| Formula | Symmetry | Functional | Unscreened plasma energy of free electrons [eV] | Lowest plasmon [eV] | Plasmonic quality −ε1/ε2 at 633 nm | Sunlight absorbed by an opaque piece [%] | Daylight through a 10 nm film [%] | Mean interband ε2 from 800 to 2500 nm |
|---|---|---|---|---|---|---|---|---|
| Ti3Al | I4/mmm | DFT-r2SCAN | 2.36 | 16.43 | 0.01 | 41 | 19 | 42 |